Calculated properties

According to r²SCAN+rVV10, a rock-salt MgO(100)/rocksaline MgMoN2(0001) stack, fit 3 has a work of separation per unit area of 1.28 J/m², a d_min (film–substrate) of 1.89 angstrom and an interface dipole Δ of -1.58 eV.
According to r²SCAN+rVV10, a hexagonal ZnO(10-10)/rhombohedral RhF3(01-12) stack has a work of separation per unit area of 1.37 J/m², a d_min (film–substrate) of 1.93 angstrom and an interface dipole Δ of -2.16 eV.
According to r²SCAN+rVV10, a monoclinic ZnWO4(010)/orthorhombic ScAlN2(110) [wurtzite (10-10)] stack has a work of separation per unit area of 2.11 J/m², a d_min (film–substrate) of 1.89 angstrom and an interface dipole Δ of 0.398 eV.
According to r²SCAN+rVV10, a defect chalcopyrite ZnAl2Se4(001)/trigonal Er2O2Se(01-11) stack has a work of separation per unit area of 0.85 J/m², a d_min (film–substrate) of 1.74 angstrom and an interface dipole Δ of 0.97 eV.
At the r²SCAN+rVV10 level, a cubic FeNi3(100)/β-WP2(010) stack shows a work of separation per unit area of 3.28 J/m², a d_min (film–substrate) of 2.15 angstrom and a work function difference (FeNi3 minus WP2) of -0.178 eV.
According to r²SCAN+rVV10, TiAl(101) on top of Ti-terminated 312 MAX-type Ti3AlC2(0001) has an interface separation energy of 4.02 J/m², an interfacial work of adhesion (bounded above by 2γ of the metal) of 4.02 J/m², an angle of contact of 15 deg and an interfacial spacing d of 2.48 angstrom.
According to r²SCAN+rVV10, a delafossite PtCoO2(11-20)/trirutile ZnSb2O6(100) stack (remark: this method failed a lab check: work of separation) has a work of separation per unit area of 1.40 J/m².
At the r²SCAN+rVV10 level, a hexagonal Ta2AlC(0001)/rhombohedral NaLuS2(10-14) stack (remark: this method failed a lab check: work of separation) shows a work of separation per unit area of 1.66 J/m².
At the r²SCAN+rVV10 level, a trigonal Se(10-10)/cubic CdSe(111)A stack shows a work of separation per unit area of 0.298 J/m², a d_min (film–substrate) of 2.34 angstrom and an interface dipole Δ of -0.198 eV.
At the r²SCAN+rVV10 level, a rhombohedral CdCl2(0001)/rhombohedral SmSI(0001) stack shows a work of separation per unit area of 0.151 J/m², a d_min (film–substrate) of 3.63 angstrom and an interface dipole Δ of -0.0162 eV.
At the r²SCAN+rVV10 level, P63mc CdSe(11-20) on Fm-3m HgF2(111) shows a work of separation per unit area of 0.92 J/m² and a d_min (film–substrate) of 2.24 angstrom.
According to r²SCAN+rVV10, R-3c InF3(01-12) on P63/mmc MoS2(0001) has a work of separation per unit area of 0.293 J/m², a d_min (film–substrate) of 2.86 angstrom and an interface dipole Δ of 0.225 eV.
According to r²SCAN+rVV10, a trigonal Cs2PtC2(10-10)/C-type Gd2O3(110) stack has a work of separation per unit area of 0.747 J/m², a d_min (film–substrate) of 2.74 angstrom and an interface dipole Δ of -1.71 eV.
At the r²SCAN+rVV10 level, Cmc21 Rb2Se3(010) on Fm-3m SrO(100) shows a work of separation per unit area of 0.380 J/m², a d_min (film–substrate) of 2.85 angstrom and an interface dipole Δ of -0.435 eV.
At the r²SCAN+rVV10 level, Fm-3m YSe(100) on Fm-3m PaAs(100) shows a work of separation per unit area of 2.00 J/m², a d_min (film–substrate) of 2.82 angstrom and a work function difference (YSe minus PaAs) of -0.67 eV.
At the r²SCAN+rVV10 level, a bcc Cr(110)/cubic LaAlO3(110) stack (remark: this method failed a lab check: work of separation) shows a work of separation per unit area of 2.13 J/m².
At the r²SCAN+rVV10 level, a rhombohedral CuInO2(11-20)/orthorhombic GeSe(100) stack shows a work of separation per unit area of 0.81 J/m², a d_min (film–substrate) of 2.04 angstrom and an interface dipole Δ of -0.44 eV.
At the r²SCAN+rVV10 level, a L12 CuAu3(111)/NaTl-type LiGa(111) stack shows a work of separation per unit area of 1.79 J/m², a d_min (film–substrate) of 2.42 angstrom and a work function difference (CuAu3 minus LiGa) of 1.97 eV.
According to r²SCAN+rVV10, a grossite CaAl4O7(11-1)/tetragonal Bi2O2Se(103) stack has a work of separation per unit area of 1.56 J/m², a d_min (film–substrate) of 1.80 angstrom and an interface dipole Δ of -0.53 eV.
At the r²SCAN+rVV10 level, Fm-3m Co2MnSi(211) on C2/c Y2SiO5(11-1) (remark: this method failed a lab check: work of separation) shows a work of separation per unit area of 1.41 J/m².
At the r²SCAN+rVV10 level, P42/mnm IrO2(101) on F-43m CdS(110) (remark: this method failed a lab check: work of separation) shows a work of separation per unit area of 1.01 J/m².
According to r²SCAN+rVV10, a tetragonal GeO2(100)/orthorhombic GeS(100) stack has a work of separation per unit area of 0.316 J/m², a d_min (film–substrate) of 2.98 angstrom and an interface dipole Δ of 0.755 eV.
According to r²SCAN+rVV10, a MAX-phase Ti2AlN(0001)/cubic Cu3TaS4(110) stack (remark: this method failed a lab check: work of separation) has a work of separation per unit area of 3.05 J/m².
At the r²SCAN+rVV10 level, I-42d CuInS2(110) on F-43m BeTe(110) shows a work of separation per unit interface area of 1.30 J/m², a closest approach of atoms across the junction of 2.07 angstrom and an interface dipole Δ of -0.01 eV.
According to r²SCAN+rVV10, a trigonal MgBr2(0001)/hexagonal InGaO3(10-10) stack, fit 3 has a work of separation per unit area of 0.258 J/m², a d_min (film–substrate) of 3.17 angstrom and an interface dipole Δ of -0.324 eV.
According to r²SCAN+rVV10, Fm-3m LiCl(100) on R-3m NiCl2(0001) has a work of separation per unit area of 0.195 J/m², a d_min (film–substrate) of 3.46 angstrom and an interface dipole Δ of 0.0215 eV.
According to r²SCAN+rVV10, P21/c As2Se3(010) on Ama2 Sr2GeSe4(100) has a work of separation per unit area of 0.42 J/m², a d_min (film–substrate) of 3.13 angstrom and an interface dipole Δ of 0.37 eV.
At the r²SCAN+rVV10 level, W(110) on Hf-ended SrHfO3(010) (orthorhombic perovskite structure) (remark: this method failed a lab check: a work of adhesion's change between two substrates) shows an interface separation energy of 1.81 J/m², an interfacial work of adhesion (bounded above by 2γ of the metal) of 1.81 J/m² and an angle of contact of 122 deg.
At the r²SCAN+rVV10 level, I4/mcm Pt3Ge(112) on P-3m1 MgO2H2(0001), fit 2 (remark: this method failed a lab check: work of separation) shows a work of separation per unit area of 0.615 J/m².
At the r²SCAN+rVV10 level, CoAl(110) on top of Al-terminated 211 MAX-type Ta2AlC(0001) shows an interface separation energy of 3.81 J/m², an interfacial work of adhesion (bounded above by 2γ of the metal) of 3.81 J/m², an angle of contact of 65 deg and an interfacial spacing d of 2.09 angstrom.
At the r²SCAN+rVV10 level, a tetragonal Zr2Ni(101)/cubic PbSe(110) stack (remark: this method failed a lab check: work of separation) shows a work of separation per unit area of 2.53 J/m².
At the r²SCAN+rVV10 level, P4/mbm Nb3Si2(110) on R3m GeTe(11-20) (remark: this method failed a lab check: work of separation) shows a work of separation per unit area of 2.39 J/m².